rhombohedral MnCoS2 [No. 166]
functional: GGA-PBE
remark: other calculations of this phase find no net moment
total spin moment per formula unit: 5.71 μB

triclinic S5O4 [No. 1]
functional: rev-vdW-DF2
total spin moment: 0.00 μB/formula unit

tetragonal MnGeAs2 [No. 122]
functional: rev-vdW-DF2
remark: in its own antiferromagnetic order
magnetic moment: 0.00 μB/formula unit

trigonal ZrIBr [No. 164]
functional: r2SCAN+rVV10
net moment: 0.00 μB/formula unit

rhombohedral Cs2Na2Tc2O3(PO4)2 [No. 155]
functional: HSE
net moment per formula unit: 0.00 μB

monoclinic CrSi2O5 [No. 12]
functional: r2SCAN+U+rVV10
total spin moment: 0.00 μB per formula unit

monoclinic Rb3Mn2PaO8 [No. 5]
functional: r2SCAN+U
net magnetisation per formula unit: 6.00 μ_B

orthorhombic MnFe2 [No. 65]
functional: MS2
remark: another spin order may be lower
total spin moment per formula unit: 5.11 μB

triclinic Cu6Zn3As4S12 [No. 1]
functional: r²SCAN
magnetic moment per formula unit: 0.00 μB

rhombohedral Ba4ZrSe6 [No. 167]
functional: r²SCAN
total magnetic moment: 0.00 μB per formula unit

rhombohedral SrTcF6 [No. 148]
functional: r²SCAN
magnetic moment per formula unit: 3.00 μB

orthorhombic CdMnZnS3 [No. 44]
functional: AM05
remark: not the ground state
net moment: 5.00 μB/formula unit